First-principles data

[r²SCAN] CaLuO(BO3) [Pnma]: S_vib at 50 K = 8.4 J/(mol K), S_vib at 100 K = 32.2 J/(mol K), S_vib at 200 K = 83.3 J/(mol K), S_vib at 298 K = 127.4 J/(mol K), S_vib at 600 K = 224.7 J/(mol K), S_vib at 1000 K = 306.6 J/(mol K)
[r²SCAN] Zn₃RuNb₂ [P6₃/mmc]: formation energy relative to the convex hull = 104 meV per atom, atomisation energy per atom = 4.10 eV/atom, DOS at E_F = 0.73 per eV per atom, bare linear specific-heat coefficient γ_b = 10.32 mJ/(mol K²), ρ = 8.96 g cm⁻³
[r²SCAN] Ag₂PdMg₃Y₃ [P6̄2m]: formation energy relative to the convex hull = 12 meV per atom, atomisation energy per atom = 3.44 eV/atom, DOS at E_F = 0.97 per eV per atom, bare linear specific-heat coefficient γ_b = 20.52 mJ/(mol K²), ρ = 5.32 g cm⁻³
[PBEsol] ordered CdS₀.₂₅Se₀.₇₅ [P4̄m2]: lowest ω_opt(Γ) (< 0 if imaginary) = 37.92 cm^-1, average linear thermal expansion coefficient at room temperature = 3.927 ppm/°C, thermodynamic Grüneisen parameter γ_th at room temperature = 0.445, molar heat capacity at constant pressure and 300 K = 47.76 J/(mol K), entropy at 298.15 K = 82.74 J/(mol K)
[PBEsol] Ru₂HfGe [P4/mmm] (remark: doubtful: the result may have an error that comes from the set-up or the analysis): molar heat capacity at constant pressure and 300 K = 95.56 J/(mol K), entropy at 298.15 K = 128.64 J/(mol K)
[r²SCAN] SrNi2B2 [Cmcm]: formation energy relative to the convex hull = 0.0 meV per atom, atomisation energy per atom = 5.09 eV/atom, DOS at E_F = 0.34 per eV per atom, bare linear specific-heat coefficient γ_b = 3.95 mJ/(mol K²), ρ = 5.02 g cm⁻³
[r²SCAN] CoCr₃P₄ [Pm]: formation energy relative to the convex hull = 54 meV per atom, atomisation energy per atom = 4.10 eV/atom, DOS at E_F = 0.43 per eV per atom, bare linear specific-heat coefficient γ_b = 8.00 mJ/(mol K²), ρ = 5.36 g cm⁻³
[PBEsol+DMFT] Ca3RhCu [P21/m], -1.6% biaxial strain in the (100) plane: Sommerfeld coefficient = 3.470 mJ/(mol K²)